Computed values

According to r²SCAN, the Ga 2p level in ordered In₁.₇₅Ga₀.₂₅O₃ (No. 15) (reference: gallium, in space group 64) has a core-level binding energy referenced to the VBM of 1115.27 eV, a shift in binding energy of -1.13 eV, an initial-state core-level shift of -3.17 eV and a final-state screening contribution to the chemical shift of 2.04 eV.

At the r2SCAN+U level, the B 1s core level of calcite-type FeBO3 (R-3c) shows a core-level binding energy referenced to the VBM of 189.18 eV.

According to r²SCAN, the Sc 2p level in YScO₃ (yttrium orthoscandate) (No. 73) (reference: scandium, in space group 194) has a core-level binding energy referenced to the VBM of 398.69 eV, a shift in binding energy of 0.39 eV, an initial-state core-level shift of -2.25 eV and a final-state screening contribution to the chemical shift of 2.64 eV.

At the r²SCAN level, the Pd 3d core level of vysotskite (PdS) (P42/m) (reference: palladium, in space group 225) shows a core-level binding energy referenced to the VBM of 336.11 eV, a shift in binding energy of 1.03 eV, an initial-state core-level shift of 0.11 eV and a final-state screening contribution to the chemical shift of 0.92 eV.

At the r²SCAN level, the Si 2p level in thortveitite-type indium pyrosilicate (reference: silicon, in space group 227) shows a core-level binding energy referenced to the VBM of 99.34 eV, a shift in binding energy of 0.55 eV, an initial-state core-level shift of -1.65 eV and a final-state screening contribution to the chemical shift of 2.20 eV.

According to r²SCAN, the Si 2p core level of BaCa2MgSi2O8 (P-3) (reference: silicon, in space group 227) has a core-level binding energy referenced to the VBM of 98.92 eV, a shift in binding energy of 0.13 eV, an initial-state core-level shift of -2.06 eV and a final-state screening contribution to the chemical shift of 2.19 eV.

At the HSE06 level, the Cu 2p3/2 level in stannite-type Cu₂HgGeS₄ shows a core-level binding energy referenced to the VBM of 929.48 eV.

At the r²SCAN level, the Mo 3d level in wolframite-type nickel(II) molybdate (reference: molybdenum, in space group 229) shows a core-level binding energy referenced to the VBM of 230.22 eV, a shift in binding energy of 2.32 eV, an initial-state core-level shift of 1.25 eV and a final-state screening contribution to the chemical shift of 1.07 eV.

At the r²SCAN level, the O 1s level in Bi₂Si₃O₉ (No. 176) (reference: IrO2, in space group 136) shows a core-level binding energy referenced to the VBM of 529.21 eV, a shift in binding energy of -0.79 eV, an initial-state core-level shift of -3.14 eV and a final-state screening contribution to the chemical shift of 2.35 eV.

According to r2SCAN+U, the Mn 2p3/2 level in gamma-manganese(IV) oxide (No. 12) has a core-level binding energy referenced to the VBM of 643.66 eV.

At the r²SCAN level, the O 1s core level of AlVO4 (P-1) (reference: IrO2, in space group 136) shows a core-level binding energy referenced to the VBM of 528.33 eV, a shift in binding energy of -1.67 eV, an initial-state core-level shift of -3.36 eV and a final-state screening contribution to the chemical shift of 1.69 eV.

At the HSE06 level, the Se 3d5/2 core level of Ge4Te3Se (R3m) shows a core-level binding energy referenced to the VBM of 53.64 eV.

According to r²SCAN, the Se 3d level in Sm₂SiO₄Se (No. 57) (reference: 2H-NbSe2, in space group 194) has a core-level binding energy referenced to the VBM of 52.79 eV, a shift in binding energy of -0.31 eV, an initial-state core-level shift of -1.30 eV and a final-state screening contribution to the chemical shift of 0.99 eV.

According to HSE06, the I 3d5/2 level in KMoO₃(IO₃) (No. 14) has a core-level binding energy referenced to the VBM of 618.00 eV.

At the r²SCAN level, the Cl 2p level in Eu₇Cl₂F₁₂ (No. 174) (reference: BiOCl, in space group 129) shows a core-level binding energy referenced to the VBM of 201.26 eV and an initial-state core-level shift of 5.01 eV.

According to HSE06, the O 1s level in Te₂O₅ (tellurium pentoxide) (No. 4) has a core-level binding energy referenced to the VBM of 527.52 eV.

According to HSE06, the Cu 2p3/2 core level of spinel Cu2GeO4 (I41/amd) has a core-level binding energy referenced to the VBM of 929.22 eV.

According to r2SCAN+U, the O 1s level in Mo₂O₃ (dimolybdenum trioxide) (No. 167) has a core-level binding energy referenced to the VBM of 529.63 eV.

According to r²SCAN, the O 1s core level of SrSi2O5 (Cmce) (reference: IrO2, in space group 136) has a core-level binding energy referenced to the VBM of 529.55 eV, a shift in binding energy of -0.45 eV, an initial-state core-level shift of -3.10 eV and a final-state screening contribution to the chemical shift of 2.65 eV.

At the r²SCAN level, the S 2p level in BaFe₂S₃ (No. 6) (reference: 2H-TaS2, in space group 194) shows a core-level binding energy referenced to the VBM of 161.10 eV, a shift in binding energy of 0.29 eV, an initial-state core-level shift of -0.03 eV and a final-state screening contribution to the chemical shift of 0.33 eV.

At the HSE06 level, the Ge 3d5/2 level in orthorhombic germanium(II) sulfide (No. 62) shows a core-level binding energy referenced to the VBM of 29.33 eV.

At the r²SCAN level, the In 3d level in ordered In₀.₅Al₀.₅Sb (No. 122) (reference: indium, in space group 139) shows a core-level binding energy referenced to the VBM of 444.05 eV, a shift in binding energy of 0.15 eV, an initial-state core-level shift of -0.28 eV and a final-state screening contribution to the chemical shift of 0.43 eV.

At the HSE06 level, the O 1s level in LaYO₃ (lanthanum yttriate) (No. 73) shows a core-level binding energy referenced to the VBM of 525.94 eV.

At the r2SCAN+U level, the Mg 2p3/2 level in MgV₂O₅ (No. 63) shows a core-level binding energy referenced to the VBM of 50.62 eV.